DFT results

## In2Ti2O7 (C2/m), interstitial H
r2SCAN with HSE06 band edges results
emission bandwidth at 300 K for hole capture by a center of charge 0: 0.68 eV

## DyTlSe₂ (R-3m), point defect Tl_{Se}
r2SCAN+rVV10 with HSE06 band edges results
remark: further charges may be stable
emission bandwidth at 300 K for hole capture by a center of charge -1: 0.29 eV

## beta-boric oxide (Cmc2₁), point defect S_{O}, 4a (0, 0.25, 0.93)
r2SCAN with HSE06 band edges results
emission FWHM at 300 K for electron capture in charge state +1: 0.84 eV

## rutile MgF2 (P42/mnm), O on F's site
HSE06 results
emission bandwidth at 300 K for hole capture by a center of charge -1: 0.86 eV

## stannite-type InZn₂CuSe₄, point defect Cr_{Zn}
r2SCAN with HSE06 band edges results
emission FWHM at 300 K for electron capture in charge state +1: 0.22 eV

## Ca2Al2Hf2O9 (Pbcn), Si on Al's site
r2SCAN with HSE06 band edges results
emission bandwidth at 300 K for hole capture by a center of charge 0: 0.73 eV

## Cu₄KAsS₄ (P2₁), point defect Co_{As}
r2SCAN with HSE06 band edges results
remark: further charges may be stable
emission bandwidth at 300 K for hole capture by a center of charge -1: 0.23 eV

## Cd₂K₃SbO₆ (C2/m), point defect Sb_{Cd}
r2SCAN with HSE06 band edges results
remark: further charges may be stable
emission bandwidth at 300 K for hole capture by a center of charge +1: 0.62 eV

## hafnium zirconate (P2₁), point defect V_{O}, 2a (0.43, 0.14, 0.37)
HSE06 results
remark: further charges may be stable
emission bandwidth at 300 K for hole capture by a center of charge +1: 0.65 eV

## AlTaO4 (I41md), Fe on Ta's site
r2SCAN with HSE06 band edges results
emission FWHM at 300 K for electron capture in charge state -1: 0.78 eV

## Ga₂CuAgSe₄ (I-4), point defect Ni_{Cu}
r2SCAN with HSE06 band edges results
emission FWHM at 300 K for electron capture in charge state +1: 0.21 eV

## double perovskite Ba2MgWO6 (Fm-3m), interstitial H
r2SCAN with HSE06 band edges results
remark: further charges may be stable
emission bandwidth at 300 K for hole capture by a center of charge 0: 0.67 eV

## BeZnTe₂ (Pmn2₁), point defect Te_{Zn}
r2SCAN+rVV10 with HSE06 band edges results
emission bandwidth at 300 K for hole capture by a center of charge -1: 0.46 eV

## BaSb₂B₂O₇ (R32), point defect Be_{B}
r2SCAN with HSE06 band edges results
remark: further charges may be stable
emission FWHM at 300 K for electron capture in charge state 0: 0.70 eV

## Ba₂GeP₂ (P2₁/c), point defect C_{P}, reduced coordinates (0.24, 0.6, 0.66), position 4e
r2SCAN+rVV10 with HSE06 band edges results
emission bandwidth at 300 K for hole capture by a center of charge -1: 0.23 eV

## K-phase YSiO2N (C2/c), Eu on Y's site, site 4a at 0 0 0
r2SCAN with HSE06 band edges results
remark: By its imaginary polar vibration the perfect crystal would distort at 0 K, and these numbers are for the undistorted form
emission bandwidth at 300 K for hole capture by a center of charge -1: 0.62 eV

## AlYBa₂Se₅ (P-1), point defect Zr_{Y}
r2SCAN+rVV10 with HSE06 band edges results
remark: further charges may be stable
emission bandwidth at 300 K for hole capture by a center of charge 0: 0.36 eV

## Ba2MgSi2O7 (C2/c), Ba vacancy
r2SCAN with HSE06 band edges results
remark: further charges may be stable
emission FWHM at 300 K for electron capture in charge state -1: 0.76 eV

## orthoenstatite magnesium metasilicate, point defect F_{O}, 8c site (0.19, 0.57, 0.98)
r2SCAN with HSE06 band edges results
emission bandwidth at 300 K for hole capture by a center of charge -1: 0.96 eV

## pyrochlore Sc2Si2O7 (Fd-3m), Cl on O's site, site 48f at 0.43 0.12 0.12
r2SCAN with HSE06 band edges results
remark: further charges may be stable
emission bandwidth at 300 K for hole capture by a center of charge 0: 0.60 eV

## Rb2MoO2F4 (Ama2), O vacancy
r2SCAN with HSE06 band edges results
remark: further charges may be stable
emission FWHM at 300 K for electron capture in charge state +2: 0.75 eV

## MoZnBa₂O₆ (Fm-3m), point defect Hᵢ
r2SCAN with HSE06 band edges results
remark: further charges may be stable
emission bandwidth at 300 K for hole capture by a center of charge 0: 0.61 eV

## magnesium germanium diarsenide (I-42d), point defect Ge_{As}
HSE06 results
emission FWHM at 300 K for electron capture in charge state 0: 0.27 eV

## RbNaZn2P2 (P-3m1), C on P's site
r2SCAN with HSE06 band edges results
emission FWHM at 300 K for electron capture in charge state 0: 0.31 eV

## SmCsSiS₄ (P2₁2₁2₁), point defect P_{Si}
r2SCAN+rVV10 with HSE06 band edges results
emission bandwidth at 300 K for hole capture by a center of charge -1: 0.55 eV

## Cu2ZnSiTe2S2 (C2), V on Zn's site
r2SCAN with HSE06 band edges results
emission FWHM at 300 K for electron capture in charge state +1: 0.31 eV

## In₂ZnSe₂S₂ (P1), point defect N_{Se}, 1a (0.13, 0.64, 0.73)
r2SCAN+rVV10 with HSE06 band edges results
emission FWHM at 300 K for electron capture in charge state 0: 0.40 eV

## HfSnO4 (Cmmm), Hf vacancy
r2SCAN with HSE06 band edges results
emission FWHM at 300 K for electron capture in charge state -3: 0.66 eV

## Mg₂BaP₂ (P-3m1), point defect V_{P}
r2SCAN+rVV10 with HSE06 band edges results
remark: further charges may be stable
emission FWHM at 300 K for electron capture in charge state +2: 0.35 eV

## dialuminum triselenide (Cc), point defect Se_{Al}, 4a (0.03, 0.25, 0.5)
r2SCAN+rVV10 with HSE06 band edges results
emission FWHM at 300 K for electron capture in charge state 0: 0.41 eV

## Sr6TiO8 (Fm-3m), O vacancy, site 24e at 0.2 0 0
r2SCAN with HSE06 band edges results
remark: further charges may be stable
emission bandwidth at 300 K for hole capture by a center of charge +1: 0.53 eV

## BN (F-43m), Si on N's site
DD-RSH-CAM results
emission FWHM at 300 K for electron capture in charge state 0: 0.74 eV